Calculated properties

According to r²SCAN, Rh3 Si2 (P-3m1, trigonal) has a V_zz(Si) of 1.97 ×10²¹ V/m² and an EFG asymmetry parameter η at the Si site of 0.00.
According to r2SCAN+rVV10, Ag3 Fr1 P2 Rb2 (R-3m, rhombohedral) has a V_zz(Ag) of -22.0 ×10²¹ V/m², an EFG asymmetry parameter η at the Ag site of 0.06, a V_zz(P) of 0.87 ×10²¹ V/m² and an EFG asymmetry parameter η at the P site of 0.00.
According to r2SCAN+U+rVV10, Cl5 O1 Rb2 W1 (I4mm, tetragonal) has a V_zz(O) of -5.58 ×10²¹ V/m², an EFG asymmetry parameter η at the O site of 0.00, a modulus of the oxygen nuclear quadrupole coupling e²Qq/h of 3.45 MHz and a highest pure quadrupole resonance frequency of oxygen of 1.04 MHz.
According to r²SCAN, Ag1 Al2 Zn5 (Pbam, orthorhombic) has a V_zz(Ag) of -2.62 ×10²¹ V/m², an EFG asymmetry parameter η at the Ag site of 0.23, a V_zz(Al) of -0.74 ×10²¹ V/m², an EFG asymmetry parameter η at the Al site of 0.87, a modulus of the aluminum nuclear quadrupole coupling e²Qq/h of 2.64 MHz and a highest pure quadrupole resonance frequency of aluminum of 0.712 MHz.
According to r²SCAN, Al2 Hf3 Zn1 (P4/mmm, tetragonal) has a V_zz(Zn) of -4.01 ×10²¹ V/m², an EFG asymmetry parameter η at the Zn site of 0.00, a modulus of the zinc nuclear quadrupole coupling e²Qq/h of 11.8 MHz, a highest pure quadrupole resonance frequency of zinc of 3.54 MHz, a V_zz(Al) of -2.55 ×10²¹ V/m² and an EFG asymmetry parameter η at the Al site of 0.00.
According to r²SCAN, Au3 Cu1 Sc2 (P4mm, tetragonal) has a V_zz(Cu) of -2.07 ×10²¹ V/m², an EFG asymmetry parameter η at the Cu site of 0.00, a modulus of the copper nuclear quadrupole coupling e²Qq/h of 11.0 MHz and a highest pure quadrupole resonance frequency of copper of 5.50 MHz.
According to r2SCAN+rVV10, Ba1 Ge1 I8 Sr2 (P2/m, monoclinic) has a V_zz(Ba) of 4.88 ×10²¹ V/m², an EFG asymmetry parameter η at the Ba site of 0.56, a modulus of the barium nuclear quadrupole coupling e²Qq/h of 27.9 MHz, a highest pure quadrupole resonance frequency of barium of 14.6 MHz, a V_zz(Sr) of 0.90 ×10²¹ V/m² and an EFG asymmetry parameter η at the Sr site of 0.79.
According to r2SCAN+rVV10, Cl4 In1 K2 Na1 (P2/m, monoclinic) has a V_zz(Na) of 0.18 ×10²¹ V/m², an EFG asymmetry parameter η at the Na site of 0.45, a modulus of the sodium nuclear quadrupole coupling e²Qq/h of 0.452 MHz, a highest pure quadrupole resonance frequency of sodium of 0.234 MHz, a V_zz(In) of -1.40 ×10²¹ V/m² and an EFG asymmetry parameter η at the In site of 0.38.
According to r2SCAN+U, Ag1 Ni1 O12 P4 (C2/c, monoclinic) has a V_zz(Ag) of -17.8 ×10²¹ V/m², an EFG asymmetry parameter η at the Ag site of 0.00, a V_zz(Ni) of 6.27 ×10²¹ V/m², an EFG asymmetry parameter η at the Ni site of 0.14, a modulus of the nickel nuclear quadrupole coupling e²Qq/h of 24.6 MHz and a highest pure quadrupole resonance frequency of nickel of 12.3 MHz.
At the r²SCAN level, Au1 Ga1 Mg2 (P21/m, monoclinic) shows a V_zz(Ga) of 8.21 ×10²¹ V/m², an EFG asymmetry parameter η at the Ga site of 0.32, a modulus of the gallium nuclear quadrupole coupling e²Qq/h of 34.0 MHz and a highest pure quadrupole resonance frequency of gallium of 17.3 MHz.
According to r²SCAN, Ba3 Cu2 O5 (Immm, orthorhombic) has a V_zz(Cu) of -2.02 ×10²¹ V/m², an EFG asymmetry parameter η at the Cu site of 0.44, a modulus of the copper nuclear quadrupole coupling e²Qq/h of 10.7 MHz and a highest pure quadrupole resonance frequency of copper of 5.53 MHz.
According to r²SCAN, Bi1 In3 K4 O8 (R-3m, rhombohedral) has a V_zz(Bi) of 6.69 ×10²¹ V/m², an EFG asymmetry parameter η at the Bi site of 0.00, a modulus of the bismuth nuclear quadrupole coupling e²Qq/h of 68.3 MHz, a highest pure quadrupole resonance frequency of bismuth of 11.4 MHz, a V_zz(In) of 6.66 ×10²¹ V/m² and an EFG asymmetry parameter η at the In site of 0.31.
At the r²SCAN level, Bi1 Hf1 Zr1 (P4/nmm, tetragonal) shows a V_zz(Hf) of 10.2 ×10²¹ V/m², an EFG asymmetry parameter η at the Hf site of 0.00, a modulus of the hafnium nuclear quadrupole coupling e²Qq/h of 833 MHz, a highest pure quadrupole resonance frequency of hafnium of 179 MHz, a V_zz(Zr) of -7.47 ×10²¹ V/m² and an EFG asymmetry parameter η at the Zr site of 0.00.
According to r2SCAN+rVV10, C15H12MoN2O6 (P-1, triclinic) has a V_zz(Mo) of -8.56 ×10²¹ V/m², an EFG asymmetry parameter η at the Mo site of 0.55, a modulus of the molybdenum nuclear quadrupole coupling e²Qq/h of 4.55 MHz and a highest pure quadrupole resonance frequency of molybdenum of 1.30 MHz.
At the r2SCAN+rVV10 level, C13H15NO6 (P-1, triclinic) shows a V_zz(N) of 2.66 ×10²¹ V/m², an EFG asymmetry parameter η at the N site of 0.38, a modulus of the nitrogen nuclear quadrupole coupling e²Qq/h of 1.32 MHz and a highest pure quadrupole resonance frequency of nitrogen of 1.11 MHz.
According to r²SCAN, Cu10Sb3 (P63/m) has a V_zz(Sb) of 4.49 ×10²¹ V/m², an EFG asymmetry parameter η at the Sb site of 0.80, a modulus of the antimony nuclear quadrupole coupling e²Qq/h of 59.0 MHz and a highest pure quadrupole resonance frequency of antimony of 16.1 MHz.